First-principles data

Crystal	Space group	Method	Result
Bi₃CuO₆	Cmc2₁	DFT-r2SCAN	Cu spin moment magnitude (with SOC) 0.16 μ_B; total spin magnetic moment with spin-orbit coupling 0.27 μB per formula unit
PbFePa₂O₈	I4̄	DFT-r2SCAN	Fe spin moment magnitude (with SOC) 3.79 μ_B; total spin magnetic moment with spin-orbit coupling 4.56 μB per formula unit
HfFe₂P₂	P3̄m1	DFT-r2SCAN	Fe spin moment magnitude (with SOC) 1.93 μ_B
NaTlNpCl₅	C2/c	r²SCAN+U	Np spin moment magnitude (with SOC) 3.57 μ_B; total spin magnetic moment with spin-orbit coupling 3.88 μB per formula unit
Fr₂CuBrCl₃	I4mm	r²SCAN+rVV10	Cu spin moment magnitude (with SOC) 0.57 μ_B; total spin magnetic moment with spin-orbit coupling 0.99 μB per formula unit
Co7Ir3	Amm2	DFT-r2SCAN	Co spin moment magnitude (with SOC) 2.01 μ_B; total spin magnetic moment with spin-orbit coupling 14.97 μB per formula unit
PbCdMnCl₆	P3̄1c	r²SCAN+U+rVV10	Mn spin moment magnitude (with SOC) 4.49 μ_B
Cs₇Fe₄Te₈	Cc	r²SCAN+rVV10	Fe spin moment magnitude (with SOC) 3.25 μ_B
BaEuI2Br2	P2/c	r²SCAN+rVV10	Eu spin moment magnitude (with SOC) 6.88 μ_B; total spin magnetic moment with spin-orbit coupling 6.98 μB per formula unit
TiV2Ir	P42/mmc	DFT-r2SCAN	Ti spin moment magnitude (with SOC) 0.26 μ_B
Ag₆OsF₁₂	R3̄	DFT-r2SCAN	Os spin moment magnitude (with SOC) 1.28 μ_B
Ir(HF₂)F₄	C2/m	r²SCAN+rVV10	Ir spin moment magnitude (with SOC) 0.77 μ_B
Fe₃Pt₄Ag	P4/mmm	DFT-r2SCAN	Fe spin moment magnitude (with SOC) 3.32 μ_B; total spin magnetic moment with spin-orbit coupling 10.99 μB per formula unit
Cs₂PuCl₄	I4/mmm	r²SCAN+rVV10	Pu spin moment magnitude (with SOC) 5.13 μ_B; total spin magnetic moment with spin-orbit coupling 5.87 μB per formula unit
Hf₅MnCo₆	Immm	DFT-r2SCAN	Hf spin moment magnitude (with SOC) 0.20 μ_B; Mn spin moment magnitude (with SOC) 3.82 μ_B; Co spin moment magnitude (with SOC) 1.34 μ_B; total spin magnetic moment with spin-orbit coupling 9.09 μB per formula unit
YbV(AsO₄)₂	C2/m	r²SCAN+U	Yb spin moment magnitude (with SOC) 0.68 μ_B; V spin moment magnitude (with SOC) 1.38 μ_B; total spin magnetic moment with spin-orbit coupling 1.09 μB per formula unit
UNi₂Al₃	P6/mmm	DFT-r2SCAN	U spin moment magnitude (with SOC) 1.97 μ_B
LiTl₂MnI₆	P1̄	r²SCAN+U+rVV10	Mn spin moment magnitude (with SOC) 4.40 μ_B; total spin magnetic moment with spin-orbit coupling 4.17 μB per formula unit
Sr5Ge2Sb2	Cmce	r²SCAN+rVV10	Ge spin moment magnitude (with SOC) 0.16 μ_B
LiNpTiS₄	Imma	DFT-r2SCAN	Np spin moment magnitude (with SOC) 3.17 μ_B; Ti spin moment magnitude (with SOC) 0.40 μ_B; total spin magnetic moment with spin-orbit coupling 3.87 μB per formula unit
Ca₂CuWO₆	P2₁/c	r²SCAN+U	Cu spin moment magnitude (with SOC) 0.73 μ_B
NiGaTeO₆	P3̄1c	r²SCAN+U	Ni spin moment magnitude (with SOC) 1.77 μ_B
CoCrTe₄	P2/m	r²SCAN+rVV10	Co spin moment magnitude (with SOC) 0.21 μ_B; Cr spin moment magnitude (with SOC) 2.99 μ_B
TaP2O7	P21	DFT-r2SCAN	Ta spin moment magnitude (with SOC) 0.40 μ_B; total spin magnetic moment with spin-orbit coupling 0.97 μB per formula unit
Cd2AuPuO6	C2/m	r²SCAN+U	Pu spin moment magnitude (with SOC) 2.46 μ_B; total spin magnetic moment with spin-orbit coupling 2.87 μB per formula unit
Tl₃Mn₂CrSe₆	C2/m	DFT-r2SCAN	Mn spin moment magnitude (with SOC) 4.07 μ_B; Cr spin moment magnitude (with SOC) 3.03 μ_B; total spin magnetic moment with spin-orbit coupling 11.18 μB per formula unit
Fe3O(TeO3)3Cl	P21/c	r²SCAN+U	Fe spin moment magnitude (with SOC) 3.96 μ_B
Sr₃AcMn₂O₈	Amm2	r²SCAN+U	Mn spin moment magnitude (with SOC) 3.10 μ_B; total spin magnetic moment with spin-orbit coupling 7.00 μB per formula unit
NbNiIr2	P4/mmm	DFT-r2SCAN	Ni spin moment magnitude (with SOC) 0.46 μ_B; Ir spin moment magnitude (with SOC) 0.19 μ_B; total spin magnetic moment with spin-orbit coupling 0.69 μB per formula unit
K₂PuF₆	Immm	r²SCAN+U	Pu spin moment magnitude (with SOC) 3.39 μ_B; total spin magnetic moment with spin-orbit coupling 3.85 μB per formula unit
LiInUSe3	P21/m	r²SCAN+rVV10	U spin moment magnitude (with SOC) 1.85 μ_B
Ce3NiPt2In3	P-62m	DFT-r2SCAN	Ce spin moment magnitude (with SOC) 0.83 μ_B; total spin magnetic moment with spin-orbit coupling 2.74 μB per formula unit